{"compound": "SrAg", "space_group": "Pnma", "system": "(101) surface", "method": "BEEF-vdW, on RPBE's structures", "E_ads(O) from BEEF-vdW [eV]": -2.68, "BEEF-vdW adsorption energy of OOH [eV]": 1.16, "ΔE_O* − ΔE_OOH* (BEEF-vdW) [eV]": -3.85}